{"formula": "TlBiSi₂O₆", "sg": "P-1", "xc": "r²SCAN", "total magnetic moment [μB/formula unit]": 0.00}
{"formula": "CoCu₅Al₄", "sg": "C2/m", "xc": "GGA-PBEsol", "remark": "another spin order may be lower", "total magnetic moment [μB per formula unit]": 0.63}
{"formula": "MnO", "sg": "P-6m2", "xc": "r2SCAN+U", "magnetic moment [μB/formula unit]": 0.00}
{"formula": "KMgP", "sg": "P4/nmm", "xc": "GGA-PBE", "total magnetic moment [μB/formula unit]": 0.00}
{"formula": "BaCoSi", "sg": "P4/nmm", "xc": "r²SCAN", "total magnetic moment [μB/formula unit]": 0.3}
{"formula": "Y₄Cu₃Ga", "sg": "Pmm2", "xc": "r²SCAN", "magnetic moment per formula unit [μB]": 0.07}
{"formula": "RbMn₃F₁₀", "sg": "Pmma", "xc": "r²SCAN", "remark": "another spin order may be lower", "magnetic moment [μB/formula unit]": 12.00}
{"formula": "Cd₃Te₂Se", "sg": "I-4m2", "xc": "r2SCAN+rVV10", "net magnetic moment [μB/formula unit]": 0.00}
{"formula": "ZrGeTe₄", "sg": "Cmc2₁", "xc": "rev-vdW-DF2", "net moment per formula unit [μB]": 0.00}
{"formula": "LiNiO₂", "sg": "P-4m2", "xc": "GGA-PBEsol", "remark": "another spin order may be lower", "magnetic moment per formula unit [μB]": 0.60}
{"formula": "MgRhCuIn", "sg": "F-43m", "xc": "r²SCAN", "total magnetic moment [μB/formula unit]": 0.00}
{"formula": "Pb₂NiWO₆", "sg": "I4/m", "xc": "mBJ", "remark": "another spin order may be lower", "magnetic moment [μB per formula unit]": 2.0}
{"formula": "NaBaPtH₅", "sg": "Pmmm", "xc": "HSE06", "total magnetic moment per formula unit [μB]": 0.00}
{"formula": "CsZn₂Sb₂", "sg": "I4/mmm", "xc": "r2SCAN+rVV10", "magnetic moment per formula unit [μB]": 0.00}
{"formula": "Mn₂Pt₂Al", "sg": "I4/mmm", "xc": "r²SCAN", "net magnetic moment per f.u. [μ_B]": 0.00}
{"formula": "scheelite-type BaMoO₄", "sg": "I4₁/a", "xc": "r²SCAN", "net magnetic moment [μB/formula unit]": 0.00}